At the BEEF-vdW level, In1 Na1 Se2 (space group No. 164) shows a conventional cell volume of 101.1 Å³, a number of atoms in the cell of 4 and a volume per atom of 25.28 Å³.
According to DFT (r2SCAN), Sc2CuGa2 (space group C2/m) has a unit cell volume of 356.6 Å³, a number of formula units Z of 4 and a volume per atom of 17.83 Å³.
According to DFT (r2SCAN), Pa1 S6 Sc3 (space group No. 11) has a volume of the conventional unit cell of 408.2 Å³ and a number of atoms in the cell of 20.
At the PET-OMat-S (machine-learned potential) level, Si1 V5 (space group No. 65) shows a unit cell volume of 158.3 Å³ and a number of formula units Z of 2.
At the MACE-MPA-0 (machine-learned potential) level, Ca1 Sr2 Te3 (space group No. 164) shows a volume of the unit cell (6 atoms) of 217.1 Å³.
According to r2SCAN+rVV10, Rh1 Se3 Tl1 U1 (space group No. 63) has a conventional cell volume (Z = 4) of 589.4 Å³.
At the DFT (r2SCAN) level, Ga1 Mg4 Pt1 Rh3 (space group No. 38) shows a conventional cell volume of 546.8 Å³ and a number of atoms in the cell of 36.
At the HISS level, VSb4 (space group C2/c) (remark: doubtful: it relaxed to a cell whose proportions differ from the given one's by over 8%) shows a volume of the conventional unit cell of 586.3 Å³ and a number of atoms in the cell of 20.